DFT results

| Compound | Space group | Theory | Volume of the conventional unit cell [Å³] | Number of formula units Z |
|---|---|---|---|---|
| TlIn6Al8IrO24 | P2/m | r2SCANh | 430.0 | 1 |